Calculated properties

r2SCAN+rVV10 gives Ga3AsTe3 [Cm] a B_0 of 43 GPa.